Calculated properties

full-Heusler Ba2AuSb was studied in r2SCAN, where its total spin moment per formula unit equals 0.00 μB.

the iron tin germanide Fe2SnGe (P21212) was studied in r2SCAN (remark: the magnetic order is undecided), where its total magnetic moment per formula unit equals 5.15 μB.

the lanthanum vanadium oxide La2VO5 (I4/m) was studied in r2SCAN, where its magnetic moment equals 0.00 μB/formula unit.

CsMgBr3 (P63/mmc) was studied in r²SCAN+rVV10, where its net magnetic moment equals 0.00 μB/formula unit.

Within r2SCAN, Na3Sr2SbO6 (C2/m) is found to have a magnetic moment of 0.00 μB per formula unit.

Within r2SCAN, the cerium magnesium aluminum carbide Ce2Mg2Al6C7 (R-3m) is found to have a magnetic moment of 1.07 μB/formula unit.

Within PBE, the copper gallium fluoride CuGaF4 (R-3m) is found to have a total magnetic moment of 0.08 μB/formula unit.

Within vdW-DF-cx, the vanadium niobium selenide VNbSe4 (P-6m2) is found to have a total spin moment of 0.85 μB/formula unit.

Y4NiRh (C2/c) was studied in r2SCAN, where its magnetic moment per formula unit equals 0.00 μB.

Within r2SCAN, the potassium nickel fluoride K2NiF6 (Fm-3m) is found to have a net moment of 0.00 μB/formula unit.

Within HSE06, the calcium magnesium fluoride CaMg2F6 (Pnma) is found to have a net moment m per formula unit of 0.00 Bohr magnetons.

Within r2SCAN, MnCo2Al3 intermetallic (P4/mmm) (remark: doubtful: the cell isn't fully relaxed; other calculations of this phase find no net moment) is found to have a total magnetic moment of 3.28 μB per formula unit.

ZrCr2 intermetallic (I41/amd) was studied in r2SCAN, where its magnetic moment per formula unit equals 0.00 μB.

V2MnCo intermetallic (P4/mmm) was studied in PBEsol, where its total magnetic moment per formula unit equals 1.58 μB.

Ba2Mg16Ga intermetallic (C2/m) was studied in r2SCAN, where its magnetic moment per formula unit equals 0.00 μB.

the rubidium thallium telluride RbTlTe (P213) was studied in r²SCAN+rVV10, where its total magnetization equals 0.00 μB per formula unit.

ilmenite NiTiO3 (R-3) was studied in r²SCAN0 (remark: not the ground state), where its total magnetic moment equals 2.0 μB/formula unit.

Within r2SCAN, CuSi2P3 (Cc) is found to have a total spin moment per formula unit of 0.00 μB.

Ca4Co3In16 intermetallic (P4/mmm) was studied in r2SCAN, where its net moment equals 0.00 μB/formula unit.

V2Fe3Al intermetallic (P4/mmm) was studied in LDA (remark: other calculations of this phase find no net moment), where its total magnetization equals 0.66 μB per formula unit.

chalcopyrite Ga2SbAs was studied in r²SCAN+rVV10, where its magnetic moment equals 0.00 μB per formula unit.

Within r2SCAN, Co4NiZn intermetallic (Amm2) is found to have a total magnetic moment of 7.85 μB/formula unit.

Within r2SCAN, the sodium calcium palladium oxide Na3Ca2PdO6 (C2/m) is found to have a net moment of 1.00 μB/formula unit.

CoCu3In2 intermetallic (Cm) was studied in LDA (remark: another spin order may be lower), where its total spin moment equals 0.92 μB per formula unit.